Calculated properties

[r2SCAN+rVV10] CsTl2PbCl5 [Immm]: average Bader volume of Cs = 42.6 Å3, average Bader volume of Tl = 33.6 Å3, average Bader volume of Pb = 22.3 Å3, average Bader volume of Cl = 34.5 Å3
[r²SCAN] LaIrSi [P63/mmc]: average Bader volume of La = 21.4 Å3, average Bader volume of Ir = 28.4 Å3, average Bader volume of Si = 15.8 Å3
[r²SCAN] Ti3Ir2Ga [P4/mmm]: average Bader volume of Ti = 10.0 Å3, average Bader volume of Ir = 20.7 Å3, average Bader volume of Ga = 20.8 Å3
[r²SCAN] TlBa2RuO6 [C2/m]: average Bader volume of Tl = 14.4 Å3, average Bader volume of Ba = 22.2 Å3, average Bader volume of Ru = 9.7 Å3, average Bader volume of O = 12.8 Å3
[r²SCAN] LaCuGa6 [P4/mmm]: average Bader volume of La = 22.9 Å3, average Bader volume of Cu = 14.8 Å3, average Bader volume of Ga = 18.4 Å3
[r2SCAN+rVV10] PdVTe4 [Cm]: average Bader volume of Pd = 17.9 Å3, average Bader volume of V = 11.2 Å3, average Bader volume of Te = 31.2 Å3
[r²SCAN] Sc2AgAu [P4/mmm]: average Bader volume of Sc = 11.5 Å3, average Bader volume of Ag = 26.9 Å3, average Bader volume of Au = 28.6 Å3
[r2SCAN+rVV10] C16H16N4O3 [P-1]: average Bader volume of C = 9.6 Å3, average Bader volume of H = 5.9 Å3, average Bader volume of O = 16.8 Å3, average Bader volume of N = 15.3 Å3
[r²SCAN] Hf4Co3Ni [R-3m]: average Bader volume of Hf = 14.2 Å3, average Bader volume of Co = 17.7 Å3, average Bader volume of Ni = 17.4 Å3
[r²SCAN] PtSnSb [P21/c]: average Bader volume of Pt = 23.9 Å3, average Bader volume of Sn = 21.8 Å3, average Bader volume of Sb = 24.8 Å3
[r²SCAN] Nb5VRu4 [C2/m]: average Bader volume of Nb = 14.1 Å3, average Bader volume of V = 11.0 Å3, average Bader volume of Ru = 18.9 Å3
[r²SCAN] Co2RhIr [P4mm]: average Bader volume of Co = 10.5 Å3, average Bader volume of Rh = 13.9 Å3, average Bader volume of Ir = 15.4 Å3
[r2SCAN+U] W4MoO12 [P1]: average Bader volume of W = 10.2 Å3, average Bader volume of Mo = 10.6 Å3, average Bader volume of O = 13.2 Å3
[r²SCAN] NiCuZn4 [C2/m]: average Bader volume of Ni = 12.6 Å3, average Bader volume of Cu = 12.8 Å3, average Bader volume of Zn = 12.6 Å3
[r²SCAN] YMg2Rh2 [P4/mbm]: average Bader volume of Y = 17.0 Å3, average Bader volume of Mg = 5.8 Å3, average Bader volume of Rh = 30.5 Å3
[r2SCAN+rVV10] GdBiBr6 [C2]: average Bader volume of Gd = 17.0 Å3, average Bader volume of Bi = 21.7 Å3, average Bader volume of Br = 39.8 Å3
[r²SCAN] Mn5Fe5Si6 [Amm2]: average Bader volume of Mn = 10.4 Å3, average Bader volume of Fe = 11.9 Å3, average Bader volume of Si = 13.4 Å3
[r²SCAN] VFe4Pd [F-43m]: average Bader volume of V = 11.2 Å3, average Bader volume of Fe = 12.1 Å3, average Bader volume of Pd = 17.9 Å3
[r²SCAN] Ca2Pd3AuAs4 [P-4m2]: average Bader volume of Ca = 14.3 Å3, average Bader volume of Pd = 20.2 Å3, average Bader volume of Au = 22.7 Å3, average Bader volume of As = 21.0 Å3
[r2SCAN+rVV10] Na3Y2TiTe6 [C2/m]: average Bader volume of Na = 10.0 Å3, average Bader volume of Y = 16.2 Å3, average Bader volume of Ti = 12.6 Å3, average Bader volume of Te = 47.0 Å3
[r²SCAN] Sr3Ga2Si4 [C2/m]: average Bader volume of Sr = 19.7 Å3, average Bader volume of Ga = 19.5 Å3, average Bader volume of Si = 28.4 Å3
[r²SCAN] BeCdSi2P4 [I-4]: average Bader volume of Be = 2.5 Å3, average Bader volume of Cd = 19.7 Å3, average Bader volume of Si = 8.9 Å3, average Bader volume of P = 27.8 Å3
[r2SCAN+rVV10] C13H13N3O3 [P21]: average Bader volume of C = 9.7 Å3, average Bader volume of H = 5.1 Å3, average Bader volume of O = 17.6 Å3, average Bader volume of N = 13.5 Å3
[r2SCAN+rVV10] CsIn2AcBr6 [R3]: average Bader volume of Cs = 40.5 Å3, average Bader volume of In = 34.1 Å3, average Bader volume of Ac = 26.8 Å3, average Bader volume of Br = 42.6 Å3
[r²SCAN] Ca2Cd2As3 [C2/m]: average Bader volume of Ca = 14.5 Å3, average Bader volume of Cd = 21.4 Å3, average Bader volume of As = 32.6 Å3
[r2SCAN+rVV10] RbSiH [P21/m]: average Bader volume of Rb = 30.1 Å3, average Bader volume of Si = 30.1 Å3, average Bader volume of H = 10.6 Å3
[r²SCAN] ordered Hf1.5Ti0.5Rh [P4mm]: average Bader volume of Hf = 16.6 Å3, average Bader volume of Ti = 11.9 Å3, average Bader volume of Rh = 21.8 Å3
[r2SCAN+rVV10] Rb2Pr2USe6 [C2/m]: average Bader volume of Rb = 29.7 Å3, average Bader volume of Pr = 20.9 Å3, average Bader volume of U = 21.0 Å3, average Bader volume of Se = 40.4 Å3
[r2SCAN+rVV10] KLiSnSe2 [C2/m]: average Bader volume of K = 23.4 Å3, average Bader volume of Li = 3.5 Å3, average Bader volume of Sn = 31.7 Å3, average Bader volume of Se = 41.4 Å3
[r²SCAN] Sr3PtAu [Cmmm]: average Bader volume of Sr = 23.8 Å3, average Bader volume of Pt = 46.9 Å3, average Bader volume of Au = 52.0 Å3
[r²SCAN] BaTc(PO4)2 [C2/m]: average Bader volume of Ba = 25.1 Å3, average Bader volume of Tc = 10.4 Å3, average Bader volume of P = 2.9 Å3, average Bader volume of O = 15.4 Å3
[r²SCAN] Ca2Ag3Al [Fmmm]: average Bader volume of Ca = 14.6 Å3, average Bader volume of Ag = 29.9 Å3, average Bader volume of Al = 20.4 Å3